[r²SCAN] sillimanite (Al2SiO5) [Pnma]: density = 3.24 g/cm³, energy above competing phases = -1 meV/atom, cohesive energy = 6.46 eV/atom; vs expt.: density 3.2 g/cm³ (sillimanite, approximate)
[r²SCAN] Pd3AgZn4 [Pmmm]: mean interband ε2 from 800 to 2500 nm = 23
[r²SCAN] AcAu2In2 intermetallic [I4/mmm, no. 139]: absorption of a small sphere in water (400 to 700 nm) = 17 μm²/μm³, absorption of a small sphere in water (700 to 1350 nm) = 6.7 μm²/μm³
[r²SCAN] PuNiAs (plutonium nickel arsenide) [P63/mmc, no. 194]: states at the Fermi level = 0.36 per eV per atom
[PBEsol] Cr2Ir intermetallic [Fd-3m, no. 227]: lowest optical phonon at the zone centre (negative if imaginary) = 135.3 cm⁻¹
[r²SCAN] Mg4Ag2Zn2Ga intermetallic [P-1, no. 2]: absorption of a small sphere in water (400 to 700 nm) = 8.8 μm²/μm³, absorption of a small sphere in water (700 to 1350 nm) = 2.5 μm²/μm³
[r²SCAN+rVV10] Ba2BeP2 (barium beryllium phosphide) [Ibam, no. 72], at T = 300 K: frequency below which heat is carried (50%) = 46 cm-1, frequency below which heat is carried (90%) = 104 cm-1
[r²SCAN] BaAgCrSe3 [P21/m] (remark: may be too low, without LO-TO splitting): highest phonon frequency = 257 cm-1
[r²SCAN] Zn4Mn4Ba3As4Te5 [P-4m2, no. 115]: formation energy = -0.91 eV per atom
[GW (G0W0@r²SCAN)] CsCl-type SrO: theoretical band gap = 5.05 eV; vs expt.: SrO (Fm-3m): band gap 5.7 eV
[r²SCAN] AuCrGeS3 [Cmcm]: electrons per atom (filled shells, Au 5d) = 9.5, band centre from the valence band top (filled shells, Au 5d) = -4.05 eV, electrons per atom (filled shells, Cr 3d) = 4.7, band centre from the valence band top (filled shells, Cr 3d) = -2.59 eV, electrons per atom (filled shells, Ge 4s) = 1.8, band centre from the valence band top (filled shells, Ge 4s) = -7.09 eV
[r²SCAN] K2Cu3RhF12 (potassium copper rhodium fluoride) [C2, no. 5]: theoretical band gap = 0.16 eV
[r²SCAN] BiSrSe2F, two-dimensional (2D) nanosheet (remark: doubtful: the cell's symmetry or starting geometry may have kept it from a lower structure): electron affinity = 4.37 eV
[r²SCAN+SOC] SnP2S6 [R3, no. 146]: undoped conductivity over relaxation time (900 K) = 0.00067 ×10¹⁸ per Ω m s
[r²SCAN+rVV10] Cs3Pm3PaS8 (cesium promethium protactinium sulfide) [R-3m, no. 166]: formation energy = -2.10 eV per atom
[r²SCAN] Mg4Rh3Ag intermetallic [R-3m, no. 166] (remark: metallic, and in good metals electrons carry most of the heat): bulk over shear modulus = 2.01, longitudinal sound speed = 5.19 km/s, transverse sound speed = 2.84 km/s, mean sound speed = 3.17 km/s, Debye temperature = 380 K, minimum lattice thermal conductivity = 0.98 W/(m K)
[r²SCAN] K2Ta3Cl9 [C2/m]: formation energy = -1.75 eV per atom
[r²SCAN] Sr2Zn4GaSn3 intermetallic [P-4m2, no. 115]: interband ε2 (3 eV) = 21, interband ε2 (5 eV) = 5.0
[r²SCAN+rVV10] C8H16N2O6Zn [P21/c, no. 14]: elastic constant (C11) = 62.2 GPa, elastic constant (C12) = 15.3 GPa, elastic constant (C13) = 14.6 GPa, elastic constant (C22) = 38.9 GPa, elastic constant (C23) = 16.7 GPa, elastic constant (C33) = 29.1 GPa
[r²SCAN+rVV10] GaNbMoO7 [Pc]: volume = 11.3 Å³ per atom
[r²SCAN] AgBO2 [Cc, no. 9]: strongest infrared line = 1326 cm-1, strongest infrared line's intensity = 1623 km/mol, total infrared intensity = 3260 km/mol, highest polar longitudinal frequency = 1489 cm-1
[PBEsol] MgCdO2 [R-3m], +1.6% biaxial strain in the (0001) plane: theoretical band gap = 1.26 eV
[r²SCAN+rVV10] ordered Cd0.5Zn0.5Te0.5Se0.5 [Cc, no. 9]: highest phonon frequency = 229 cm-1, highest longitudinal phonon frequency at gamma = 229 cm-1, mean phonon frequency = 126 cm-1, Debye temperature of the mean phonon frequency = 242 K, widest phonon gap = 0 cm-1, zero point energy = 23.5 meV/atom
[r²SCAN+rVV10 with HSE06 band edges] LaPdBi intermetallic [F-43m, no. 216], O at the Bi position: transition level above valence band (+1/0) = 0.46 eV, transition level below conduction band (+1/0) = 0.01 eV
[G0W0@r²SCAN] Ta3ReC2 (tantalum rhenium carbide) [P4mm, no. 99]: lifetime of electrons at 2 eV by G0W0 = 11.5 fs, inelastic mean free path of electrons at 2 eV by G0W0 = 4.0 nm, inelastic mean free path of electrons at 5 eV by G0W0 = 0.8 nm, lifetime of holes at 2 eV by G0W0 = 12.9 fs, inelastic mean free path of holes at 2 eV by G0W0 = 4.5 nm
[r²SCAN] LaNi3Al9 intermetallic [R32, no. 155]: nearest neighbours (Ni–Al) = 2.31 Å, nearest neighbours (La–Al) = 3.04 Å
[r²SCAN] Ba2LaReO6 (barium lanthanum rhenium oxide) [Fm-3m, no. 225]: sizes of spin moments (with spin-orbit coupling, Re) = 0.87 μB, net spin moment (with spin-orbit coupling) = 1.94 μB per formula unit
[r²SCAN+rVV10] Mg2CdBr6·12H2O [R-3, no. 148]: distance to the next valence band = 0.00 eV
[HSE06] Au3In4 intermetallic [I-43d, no. 220], neutral In-on-Au antisite defect, Au-rich environment, 28 atoms per supercell (remark: doubtful: it includes the strain energy of another functional's geometry): formation energy = 1.12 eV
[PBEsol+DMFT] ilmenite-type TiNiO3, Lu at the Ti position, 1-in-8 replacement (remark: not the ground state): largest lasting moment of a d shell in the paramagnet = 1.842 μB, largest instantaneous moment of a d shell = 1.891 μB
[r²SCAN+rVV10] Y2Se2S [Immm]: rms displacement along one axis at 0 K (Y) = 0.040 Å, rms displacement along one axis at 0 K (Se) = 0.042 Å, rms displacement along one axis at 0 K (S) = 0.057 Å
[r²SCAN] DyIr6B4 (dysprosium iridium boride) [P6/mmm, no. 191] (remark: 4f moments left out): magnetic moment = 0.00 μB per atom